compound	symmetry	system	functional	magnetic moment per atom [μB per atom]
IrMn<sub>3</sub>Ag<sub>2</sub>	Pm, monoclinic	-3% (001) biaxial strain	DFT-HSE06	0.7